rhombohedral Ca$_{2}$Ni$_{2}$Zn$_{15}$ (space group No. 166) / DFT (r2SCAN) / volume 15.3 Å³ per atom
orthorhombic PSe$_{3}$V (space group No. 36), transition: Néel / r2SCAN fit to orders, Monte Carlo / Néel temperature from energy mapping 243 K